Calculated properties

Al₇GaO₂₄Y₈ (space group P1̄, no. 2) was studied in r²SCAN0, where its volume of the unit cell equals 404.0 Å³, its number of formula units Z equals 1 and its volume per atom equals 10.10 Å³.
In₂MgSe₂Te₂ (space group C2, no. 5) was studied in SevenNet-0 (machine-learned potential), where its volume of the unit cell equals 462.4 Å³ and its number of atoms in the cell equals 14.
Within r²SCAN+rVV10, InLi₅Te₄ (space group P4̄2m, no. 111) is found to have a volume of the unit cell (10 atoms) of 268.2 Å³.
GeN₂OSi (space group Cc, no. 9) was studied in DFT (PBEsol), where its volume of the unit cell equals 257.8 Å³, its number of atoms in the cell equals 20 and its volume per atom equals 12.89 Å³.
CsCaH3 (space group Pm-3m) was studied in DFT (PBEsol), where its volume of the unit cell equals 93.25 Å³ and its number of formula units Z equals 1.
Within r2SCAN meta-GGA, F₆KNaPb₂ (space group P2₁/c, no. 14) is found to have a volume of the unit cell of 347.2 Å³ and a number of formula units Z of 2.
C₂₄H₂₂CuN₄O₁₀S₂ (space group P1̄, no. 2) was studied in r²SCAN+rVV10, where its volume of the unit cell (63 atoms) equals 596.6 Å³.
N₂VW (space group P3m1, no. 156) was studied in DFT-LDA, where its volume of the unit cell (Z = 1) equals 43.66 Å³.
GeSiS3 (space group P1) was studied in r²SCAN+rVV10, where its volume of the unit cell equals 485.8 Å³ and its number of atoms in the cell equals 20.
O₅Sc₂Zr (space group P1̄, no. 2) was studied in DFT-LDA, where its volume of the unit cell (32 atoms) equals 361.0 Å³ and its volume per atom equals 11.28 Å³.
RhSbTe (space group P2₁3, no. 198) was studied in r²SCAN+D4, where its volume of the unit cell (Z = 4) equals 265.0 Å³.
Within DFT-LDA, spinel CdIn₂O₄ (space group Fd3̄m, no. 227) is found to have a volume of the unit cell (56 atoms) of 758.0 Å³.
InBPAs (space group R3m) was studied in DFT-LDA, where its volume of the unit cell (hexagonal axes, Z = 3) equals 208.7 Å³.
Mg4Zn3CdSe8 (space group C2) was studied in DFT-LDA, where its volume of the unit cell (32 atoms) equals 789.3 Å³.
Within r²SCAN+rVV10, C26H20N2O2S4 (space group P-1) is found to have a volume of the unit cell of 557.3 Å³, a number of formula units Z of 1 and a volume per atom of 10.32 Å³.
Co₃Fe₃Ni₂Pt₂ (space group P4mm, no. 99) was studied in SevenNet-l3i5 (machine-learned potential), where its volume of the unit cell equals 122.9 Å³, its number of formula units Z equals 1 and its volume per atom equals 12.29 Å³.
CoFeN₂ (space group P4̄m2, no. 115) was studied in r2SCAN meta-GGA, where its volume of the unit cell equals 37.37 Å³, its number of atoms in the cell equals 4 and its volume per atom equals 9.343 Å³.
Within DFT (PBE), HgMnSe₂ (space group P3m1, no. 156) is found to have a volume of the unit cell of 112.4 Å³ and a number of formula units Z of 1.
SrTe2 (space group Pa-3) was studied in r2SCAN meta-GGA, where its volume of the unit cell equals 495.1 Å³, its number of formula units Z equals 4 and its volume per atom equals 41.26 Å³.
Within EAM (force field), Co₃MoTi₄ (space group P4/mmm, no. 123) is found to have a volume of the unit cell of 119.1 Å³, a number of atoms in the cell of 8 and a volume per atom of 14.88 Å³.
Within r2SCAN meta-GGA, RhV (space group I4₁/amd, no. 141) is found to have a volume of the unit cell (Z = 4) of 108.4 Å³ and a volume per atom of 13.55 Å³.
ordered Ga₀.₂₅Al₀.₇₅P₀.₂₅As₀.₇₅ (space group Pm, no. 6) was studied in PET-OMAD-S (machine-learned potential), where its volume of the unit cell (8 atoms) equals 177.6 Å³.
Within DFT (PBEsol), CuF₆Na₂Tl (space group Fm3̄m, no. 225) is found to have a volume of the unit cell (Z = 4) of 618.9 Å³ and a volume per atom of 15.47 Å³.
ordered Sn₀.₅Ge₀.₅Se₀.₅Te₀.₅ (space group Pmn2₁, no. 31) was studied in r²SCAN+rVV10, where its volume of the unit cell equals 222.4 Å³, its number of atoms in the cell equals 8 and its volume per atom equals 27.80 Å³.